Calculated properties

Q: What does r²SCAN+rVV10 give for a (100)-oriented surface of monoclinic CrAsS4 (space group C2/m) (terminated by 2 S, with CrAs beneath)?
A: The outer atoms move out from slab middle (S) is 0.01 Å.